Calculated properties

Compound  Symmetry  Method  Result
triclinic C14H14Cu2I2N4  P-1, triclinic  r2SCAN+rVV10  C24 1.8 GPa; C25 -5.6 GPa; C26 2.7 GPa; C34 -1.8 GPa; C35 10.3 GPa; C36 -1.6 GPa
Y6S5  C2/m  r²SCAN  C46 17.5 GPa
triclinic C18H18N8Pd  P-1, triclinic  r2SCAN+rVV10  C24 2.3 GPa; C25 -1.5 GPa; C26 -1.6 GPa; C34 8.2 GPa; C35 -9.3 GPa; C36 -4.9 GPa
monoclinic Sr2Zn2As3  C2/m, monoclinic  r²SCAN  C11 109 GPa; C12 23.9 GPa; C13 28.1 GPa; C22 113 GPa; C23 36.0 GPa; C33 97.1 GPa
orthorhombic SmRhGe  Pnma, orthorhombic  r²SCAN  C44 72.7 GPa; C55 47.1 GPa; C66 57.8 GPa
SrO2  C2/c  r²SCAN  C11 155 GPa; C12 47.9 GPa; C13 55.7 GPa; C22 113 GPa; C23 49.7 GPa; C33 140 GPa
monoclinic K3DyAs2S8  C2/c, monoclinic  r2SCAN+rVV10  C46 0.3 GPa
triclinic C12H8MnN10  P-1, triclinic  r2SCAN+rVV10  C24 -5.3 GPa; C25 -4.3 GPa; C26 2.0 GPa; C34 -4.0 GPa; C35 -0.8 GPa; C36 2.6 GPa